orthorhombic B$_{2}$BeTa (No. 63) by r²SCAN => density 10.02 g/cc, energy of cohesion 6.56 eV atom⁻¹, DOS at E$_{F}$ 0.27 per eV per atom
alpha-LiFeO2-type lithium indate, under biaxial strain of +2% in the (001) plane by WC (remark: doubtful) => direction-averaged hole mass m$_{h}$ (harmonic mean) 1.368 mₑ